With r2SCAN+U, by a search for non-collinear orders, we obtain for Ti₅V₁₄O₂₄ in P3̄m1, no. 164 a net magnetic moment (non-collinear calculation) of 0.00 μB per formula unit.
With r2SCAN+U, by a search for non-collinear orders, we obtain for Ni₂MnO₄ in Cmmm, no. 65 a net magnetic moment (non-collinear calculation) of 0.00 μB per formula unit.